According to r2SCAN, ZnNa<sub>2</sub>K<sub>3</sub>F<sub>9</sub> (P-3m1) has a minimum zinc–fluorine bond distance d<sub>min</sub> of 1.91 Å, a minimum sodium–fluorine bond distance d<sub>min</sub> of 2.17 Å and a minimum potassium–fluorine bond distance d<sub>min</sub> of 2.87 Å.
According to r2SCAN, Li2Pb9(P4O13)2(P2O7)2 (P-1) has a minimum phosphorus–oxygen bond distance d<sub>min</sub> of 1.49 Å, a minimum lithium–oxygen bond distance d<sub>min</sub> of 1.94 Å and a minimum lead–oxygen bond distance d<sub>min</sub> of 2.36 Å.